Calculated properties

At the HSE06 level, a Cl atom occupying an O lattice site (ClO) in iodyl disulfate [P2_1/c] (4e (0.08, 0.67, 0.68)) shows a (+/0) donor level above the valence band of 3.01 eV, a (+/0) donor level below the conduction band of 1.32 eV, a (0/−) acceptor level above the valence band of 3.28 eV and a (0/−) acceptor level below the conduction band of 1.06 eV.
At the r²SCAN+rVV10 level, Zn2TeSe [Cm] shows a K/μ of 2.17, a longitudinal sound velocity of 4.14 km/s, a transverse sound velocity of 2.21 km/s, an average speed of sound of 2.47 km/s, a Debye temp. of 251 K and a lower limit of lattice thermal conductivity of 0.56 W m⁻¹ K⁻¹.
According to r²SCAN shifted to the HSE06 gap with spin–orbit coupling, BiSF [P6_3mc] has a computed onset energy in excess of the band gap E_g of 0.27 eV, a direct absorption edge (α = 10 μm⁻¹) of 2.55 eV, an α at 589 nm (direct transitions only) of 1.9 per μm and a photovoltaic efficiency limit of a 0.5 μm film from direct optical transitions of 18.9 %.
At the r²SCAN+U+rVV10 level, CoSb2S2O4F12 [P-1] shows a mean Co on-site force constant of 191 N/m, a mean Sb on-site force constant of 806 N/m, a mean S on-site force constant of 715 N/m, a mean O on-site force constant of 369 N/m and a mean F on-site force constant of 161 N/m.
According to r²SCAN, Ni2SnP [Pnma] has a modulus of elasticity in shear of 60.7 GPa, a Young's modulus of 159 GPa, a Poisson ratio (ν) of 0.31, a crystal density of 7.65 g cm⁻³, a bulk modulus of 139 GPa and a universal anisotropy index (5G_V/G_R + K_V/K_R − 6) of 0.90.
At the HSE06 level, monoclinic CaGe2O5 (-2% [010] uniaxial strain) shows a computed band gap of 4.75 eV.
At the r²SCAN+rVV10 level, K4Na2BiP [P-6m2] shows an E_hull of 22 meV atom⁻¹, an atomization energy per atom of 1.96 eV/atom, a crystal density of 2.69 g cm⁻³ and a ΔH_f (incl. SOC) of -0.447 eV/atom.
At the r²SCAN level, BaNiSn2 [Cmmm] shows an average partial charge on barium by Bader partitioning of 1.21 e, an average partial charge on nickel by Bader partitioning of -0.39 e and an average partial charge on tin by Bader partitioning of -0.41 e.
At the HSE06 level, C14H23NO2 [P-1] shows a computed band gap of 6.00 eV.
At the r²SCAN level, Mg2Si2P3As [C2] shows a mean atomic volume of 21.5 Å^3/atom.
According to PBEsol, WCo4Pt [F-43m] has a crystal density of 14.68 g cm⁻³, an average distance from each atom to its closest neighbor of 2.437 Å, an a of 6.527 Å and a mean bond length between the W site and its 16 nearest neighbours of 2.736 Å.
At the r²SCAN level, Ag3AuF12(010) surface [P-1] (Ag2F2-terminated, with 2 F beneath) (remark: The work function lies outside the usual range, so it may be wrong) shows a WF of 6.32 eV.
At the r²SCAN level, tungsten diarsenide [C2/m] ((010) plane strained biaxially by -1.2%) shows a lowest optical phonon frequency at Γ (imaginary shown as negative) of 124.9 1/cm.
According to r²SCAN0, Ruddlesden-Popper dibarium stannate has a computed minimum direct band gap of 6.15 eV, a crystal density of 6.72 g cm⁻³ and an energy relative to competing phases of -29 meV atom⁻¹. Measurements on Ba2SnO4 (I4/mmm) find a density of 6.4 g/cm³ (nanostructure, experimental, nanocrystalline powder, hydrostatic in toluene).
At the PBEsol level, YTe3 [Cmcm] shows a ρ(300 K) for 8 nm × 8 nm wire of 29.1 micro-ohm cm.
According to r²SCAN, Nb2Ir2GaSb [I-42d] has an effective mass of electrons in the (001) plane of 0.26 mₑ and an electron effective mass along the c axis of 0.55 mₑ.
At the HSE06 level, Lu3Pb7 [Cmmm] (remark: doubtful) shows a near-Fermi-level density of states (DOS, window half-width ≈ 0.2 eV) of 0.404 states/eV per atom.
According to PET-OMat-S (machine-learned potential), BeZn3SeTe3 [Pmm2] has a formation energy from the elements of -0.49 eV/atom.
At the r²SCAN level, gadolinium indate [P6_3cm] (600 K) shows a phonon frequency at which cumulative κ_lat reaches 50% of the total of 48 1/cm and a phonon frequency at which cumulative κ_lat reaches 90% of the total of 120 1/cm.
At the r²SCAN+rVV10 level, C10H8Cl2MnN2 [Pban] shows an elastic stiffness constant C11 of 159 GPa, an elastic stiffness constant C12 of 7.6 GPa, an elastic stiffness constant C13 of 12.1 GPa, an elastic stiffness constant C22 of 36.0 GPa, an elastic stiffness constant C23 of 9.7 GPa and an elastic stiffness constant C33 of 34.1 GPa.
According to r²SCAN+rVV10 with HSE06 band edges, Cr on In's site in Ag2In2Se3S [C2] has a number of unpaired electrons (q = +1) of 2 and a number of unpaired electrons (q = 0) of 3.
According to r²SCAN+rVV10, Sb3Se4 [C2/m] has a spin polarization of the current (negative for minority spin) of 0.00 %, a r.m.s. velocity on the Fermi surface of 5.32 10⁵ m/s, a minimum plasma frequency over all directions of 0.91 eV, a resistivity scaling figure of merit ρ_0 × λ of 56.0 10⁻¹⁶ Ω m², a minimum ρλ over the transport axes of 31.3 10⁻¹⁶ Ω m² and a highest ρλ among the transport axes of 221.4 10⁻¹⁶ Ω m².
According to HSE06 on a learned potential's paths, interstitial Ba diffusion in Ba2Ta6O15(TeO3)2 [C2/m] (ion charge: 2, path: the easiest) has an activation barrier for hopping of 5.52 eV.
According to r²SCAN with spin–orbit coupling, vanadium trifluoride [P2_1/c] has a m_orb(V) for M ∥ b of -0.035 μ_B.